Computed values

ZnMoO4 (C2/c), n-type carriers | HSE06 + spin-orbit coupling | Seebeck coefficient S at T = 600 K and doping concentration 1e+18 cm⁻³ -735 μV/K | Seebeck coefficient S at T = 600 K and doping concentration 1e+19 cm⁻³ -537 μV/K | Seebeck coefficient S at T = 600 K and doping concentration 1e+20 cm⁻³ -339 μV/K | Seebeck coefficient S at T = 600 K and doping concentration 1e+21 cm⁻³ -150 μV/K
LiSiBO4 (I-4), n-type carriers | r2SCAN + spin-orbit coupling | Seebeck coefficient S at T = 600 K and doping concentration 1e+18 cm⁻³ -511 μV/K | Seebeck coefficient S at T = 600 K and doping concentration 1e+19 cm⁻³ -315 μV/K | Seebeck coefficient S at T = 600 K and doping concentration 1e+20 cm⁻³ -137 μV/K
Tl4GeS4 (Cc), n-type carriers | HSE06 + spin-orbit coupling | Seebeck coefficient S at T = 600 K and doping concentration 1e+18 cm⁻³ -667 μV/K | Seebeck coefficient S at T = 600 K and doping concentration 1e+19 cm⁻³ -470 μV/K | Seebeck coefficient S at T = 600 K and doping concentration 1e+20 cm⁻³ -277 μV/K | Seebeck coefficient S at T = 600 K and doping concentration 1e+21 cm⁻³ -103 μV/K
AuSiAs (C2), holes | HSE06 + spin-orbit coupling | Seebeck coefficient S at T = 600 K and doping concentration 1e+18 cm⁻³ 600 μV/K | Seebeck coefficient S at T = 600 K and doping concentration 1e+19 cm⁻³ 405 μV/K | Seebeck coefficient S at T = 600 K and doping concentration 1e+20 cm⁻³ 225 μV/K | Seebeck coefficient S at T = 600 K and doping concentration 1e+21 cm⁻³ 87 μV/K